DFT results

crystal & space group & method & work of adhesion at the interface with Mg(0001) calculated with the r2SCAN functional [J/m2] \\
\hline
rhombohedral Ti₃NbC₃H & R3m & DFT (r2SCAN) & 2.94 \\